{"compound": "InAl3O6", "space_group": "Pna21", "method": "DFT-r2SCAN", "unit-cell volume [Å³]": 402.4, "number of atoms in the cell": 40}
{"compound": "InAg2", "space_group": "Pmm2", "method": "DFT-PBE", "cell volume [Å³]": 242.5, "number of atoms in the cell": 12}
{"compound": "SnCaN2", "space_group": "I-42d", "method": "SOGGA", "cell volume V (Z = 4) [Å³]": 245.6}
{"compound": "ZnAg2La3", "space_group": "P4/mmm", "method": "DFT-r2SCAN", "unit cell volume (Z = 1) [Å³]": 163.7}
{"compound": "C11b AlCr2", "method": "DFT-PBEsol", "volume of the conventional unit cell (6 atoms) [Å³]": 73.17}
{"compound": "PuRb2S3", "space_group": "C2/m", "method": "r2SCAN+rVV10", "cell volume V [Å³]": 706.6, "number of formula units Z": 4}
{"compound": "Pt2Nb3Ti3", "space_group": "R32", "method": "MS0", "cell volume (hexagonal axes) [Å³]": 392.1, "number of atoms in the cell": 24}
{"compound": "ZnCdSb4", "space_group": "P2_12_12_1", "method": "r2SCAN+rVV10", "unit cell volume [Å³]": 789.1, "number of formula units Z": 4}
{"compound": "1T-TiSe2", "space_group": "P-3m1", "method": "DFT (LDA)", "unit cell volume (Z = 1) [Å³]": 60.30}
{"compound": "Al5Ga3N7P", "space_group": "P3m1", "method": "SevenNet-0 (machine-learned potential)", "conventional cell volume (16 atoms) [Å³]": 190.2}
{"compound": "BaLaTi2C5", "space_group": "P4/mmm", "method": "DFT-PBEsol", "unit cell volume [Å³]": 137.6, "number of formula units Z": 1}
{"compound": "Os4CeSb12", "space_group": "Im-3", "method": "DFT-r2SCAN", "conventional cell volume [Å³]": 819.1, "number of atoms in the cell": 34}
{"compound": "Hg2Zn2BeTe5", "space_group": "Pm", "method": "PET-OMAD-S (machine-learned potential)", "unit cell volume [Å³]": 586.2, "number of atoms in the cell": 20}
{"compound": "AlScN2", "space_group": "R-3m", "method": "SevenNet-l3i5 (machine-learned potential)", "cell volume V (hexagonal axes, 24 atoms) [Å³]": 237.9}
{"compound": "Ni9CoSn2", "space_group": "P4/mmm", "method": "MACE-MPA-0 (machine-learned potential)", "unit cell volume [Å³]": 146.8, "number of formula units Z": 1, "volume per atom [Å³]": 12.23}
{"compound": "Hf2TiWC4", "space_group": "C2/m", "method": "DFT (LDA)", "unit cell volume [Å³]": 173.5, "number of atoms in the cell": 16, "volume per atom [Å³]": 10.84}
{"compound": "LiCrF4", "space_group": "I41/amd", "method": "DFT-PBE", "volume of the unit cell (24 atoms) [Å³]": 269.2}
{"compound": "AlIn3Ga2As6", "space_group": "P1", "method": "MACE-MPA-0 (machine-learned potential)", "unit cell volume (Z = 1) [Å³]": 318.8}
{"compound": "Li4SiO4", "space_group": "P-43n", "method": "PBE0", "cell volume (72 atoms) [Å³]": 638.6}
{"compound": "InLiI4", "space_group": "I-4", "method": "DFT-PBE", "unit cell volume (12 atoms) [Å³]": 572.6}
{"compound": "Sc3Co2ZnIn3", "space_group": "P-6", "method": "DFT-r2SCAN", "unit cell volume [Å³]": 164.3, "number of atoms in the cell": 9}
{"compound": "RuMnLu", "space_group": "Imma", "method": "DFT-r2SCAN", "volume of the unit cell [Å³]": 206.4, "number of formula units Z": 4}
{"compound": "GaAlSb2", "space_group": "Cm", "method": "DFT (LDA)", "volume of the conventional unit cell [Å³]": 678.7, "number of formula units Z": 6, "volume per atom [Å³]": 28.28}
{"compound": "InTl3K2Cl6", "space_group": "C2", "method": "DFT-r2SCAN", "volume of the unit cell (Z = 2) [Å³]": 779.5}
{"compound": "FePt5Zn4", "space_group": "P4/mmm", "method": "DFT-PBEsol", "volume of the conventional unit cell [Å³]": 138.9, "number of formula units Z": 1}
{"compound": "La2LiCsS4", "space_group": "Cmcm", "method": "r2SCAN+rVV10", "volume of the conventional unit cell [Å³]": 889.9, "number of formula units Z": 4}
{"compound": "GaHgNi3S2", "space_group": "R-3m", "method": "DFT-r2SCAN", "unit cell volume (hexagonal axes) [Å³]": 323.8, "number of atoms in the cell": 21}
{"compound": "AlIn3As4", "space_group": "Pmm2", "method": "r2SCAN+SOC", "cell volume [Å³]": 215.3, "number of atoms in the cell": 8}
{"compound": "gamma-TiH", "space_group": "P4_2/mmc", "method": "DFT (LDA)", "conventional cell volume [Å³]": 37.67, "number of atoms in the cell": 4, "volume per atom [Å³]": 9.418}
{"compound": "TaSrBr7", "space_group": "P2_1/m", "method": "DFT-PBEsol", "unit-cell volume (18 atoms) [Å³]": 699.2}
{"compound": "GaAlSc2", "space_group": "Fm-3m", "method": "DFT-r2SCAN", "volume of the conventional unit cell [Å³]": 302.5, "number of formula units Z": 4}
{"compound": "IrRu2Si3", "space_group": "P4/mmm", "method": "MACE-MPA-0 (machine-learned potential)", "conventional cell volume [Å³]": 76.68, "number of atoms in the cell": 6}